{"compound": "Al6BaCu", "space_group": "P4/mmm, tetragonal", "method": "r²SCAN", "quadrupole coupling size (Cu) [MHz]": 2.31, "highest NQR line (Cu) [MHz]": 1.16}
{"compound": "Co2GeMg", "space_group": "P4/mmm, tetragonal", "method": "PBEsol", "lowest optical phonon at the zone centre (negative if imaginary) [cm⁻¹]": 155.2}